At the r2SCAN level, orthorhombic Co3FeMn4 (space group Immm) shows an energy above the hull (EAH) of 58 meV per atom, a cohesive energy of 4.14 eV per atom, a DOS(EF) of 0.25 per eV per atom, a γ_bare of 4.64 mJ/(mol K²) and a volumetric mass density of 7.76 g/cm^3.
At the PBEsol+DMFT level, tetragonal Ir2CoMgB (space group P4/mmm) shows a Sommerfeld coefficient γ of 15.325 mJ/(mol K²).
According to r2SCAN, Al2(SeO3)3 (space group P63/m) has a S_vib(50 K) of 15 J/(mol K), a S_vib(100 K) of 57 J/(mol K), a S_vib(200 K) of 155 J/(mol K), a S_vib(298 K) of 244 J/(mol K), a S_vib(600 K) of 442 J/(mol K) and a S_vib(1000 K) of 609 J/(mol K).
According to r²SCAN+U, AgNi2TeO6 (space group P1) has a constant-volume heat capacity (Cv, 50 K) of 28 J/(mol K), a constant-volume heat capacity (Cv, 100 K) of 79 J/(mol K), a constant-volume heat capacity (Cv, 200 K) of 155 J/(mol K), a constant-volume heat capacity (Cv, 298 K) of 194 J/(mol K), a constant-volume heat capacity (Cv, 600 K) of 233 J/(mol K) and a constant-volume heat capacity (Cv, 1000 K) of 243 J/(mol K).
According to r2SCAN, triclinic In2Pd13 (space group P-1) has an energy above the hull (EAH) of 19 meV per atom, a cohesive energy of 4.13 eV per atom, a DOS(EF) of 1.14 per eV per atom, a γ_bare of 40.2 mJ/(mol K²) and a volumetric mass density of 11.53 g/cm^3.
At the r2SCAN level, tetragonal Mn3Ge (space group I4/mmm) shows a S_vib(50 K) of 5.2 J/(mol K), a S_vib(100 K) of 28.4 J/(mol K), a S_vib(200 K) of 76.8 J/(mol K), a S_vib(298 K) of 112.4 J/(mol K), a S_vib(600 K) of 179.2 J/(mol K) and a S_vib(1000 K) of 229.2 J/(mol K).
According to r2SCAN, hexagonal Al3CuCa3Si2 (space group P-62m) has an energy above the hull (EAH) of 15 meV per atom, a cohesive energy of 3.81 eV per atom, a DOS(EF) of 0.22 per eV per atom, a γ_bare of 4.59 mJ/(mol K²) and a volumetric mass density of 2.98 g/cm^3.
At the PET-MAD, harmonic, at constant volume, on a structure that the potential relaxed and DFT didn't level, monoclinic Al3Au2Si5 (space group P2/c) shows a harmonic heat capacity at 298 K by a learned potential of 215 J/(mol K).
According to PBEsol+DMFT, β-Cr2N (space group P-31m) (at 8 GPa) has a Sommerfeld coefficient γ of 11.790 mJ/(mol K²).
According to r2SCAN, post-perovskite PtCaO3 has a S_vib(50 K) of 4.0 J/(mol K), a S_vib(100 K) of 18.5 J/(mol K), a S_vib(200 K) of 55.0 J/(mol K), a S_vib(298 K) of 88.5 J/(mol K), a S_vib(600 K) of 163.0 J/(mol K) and a S_vib(1000 K) of 223.5 J/(mol K).
At the r2SCAN level, monoclinic Pd8NbTi2 (space group C2/m) shows an energy above the hull (EAH) of 60 meV per atom, a cohesive energy of 4.96 eV per atom, a DOS(EF) of 0.47 per eV per atom, a γ_bare of 12.2 mJ/(mol K²) and a volumetric mass density of 10.35 g/cm^3.
According to PBEsol+DMFT, orthorhombic MoV (space group Cmmm) has a Sommerfeld coefficient γ of 4.532 mJ/(mol K²).